Calculated properties

## MnP-type NiGe
r2SCAN-L results
unit cell volume (Z = 4): 108.5 Å³
volume per atom: 13.56 Å³

## CuAu-type InGaP$_2$
PET-OMAD-S+D3(BJ) (machine-learned potential) results
unit cell volume: 88.14 Å³
number of formula units Z: 1
volume per atom: 22.03 Å³

## HfTi$_2$Te$_6$ (P-31c)
r2SCAN+D3(BJ) results
unit cell volume: 505.6 Å³
number of formula units Z: 2

## antiperovskite Ca$_3$SnO
PBE results
unit cell volume: 114.0 Å³
number of formula units Z: 1

## Hf$_5$Ag$_3$ (P4/mmm)
PET-OMat-S (machine-learned potential) results
unit cell volume: 163.8 Å³
number of atoms in the cell: 8

## KVBr$_2$F (Pnma)
r2SCAN results
unit cell volume (Z = 4): 509.2 Å³

## ZnYSn2 (I4/mmm)
PET-OMat-S (machine-learned potential) results
unit cell volume: 188.7 Å³
number of atoms in the cell: 8

## Cs2MgPb (Cmcm)
SOGGA results
unit cell volume (Z = 4): 735.7 Å³

## orthorhombic CuTaTe2Se (Pnma, #62)
r2SCAN+D4 results
unit cell volume (20 atoms): 490.4 Å³
volume per atom: 24.52 Å³

## AuCdAlTe$_3$ (Cm)
HSE06 results
unit cell volume (12 atoms): 380.6 Å³

## Pt$_2$MnGa (Fm-3m)
TPSS results
unit cell volume: 235.6 Å³
number of formula units Z: 4

## In$_4$GaP$_4$Sb (Imm2)
SevenNet-0 (machine-learned potential) results
unit cell volume: 540.7 Å³
number of atoms in the cell: 20

## Ba$_4$Zn$_2$Al (R-3m)
r2SCAN results
unit cell volume (hexagonal axes, Z = 3): 827.5 Å³
volume per atom: 39.40 Å³

## wurtzite InSb
PBE+D3(BJ) results
unit cell volume (Z = 2): 140.5 Å³

## Heusler Co2TiAl (Fm-3m)
PBE results
unit cell volume (Z = 4): 198.4 Å³
volume per atom: 12.40 Å³

## Ba2OPo (P4/nmm)
PET-MAD-S 1.6 (machine-learned potential) results
unit cell volume (8 atoms): 262.0 Å³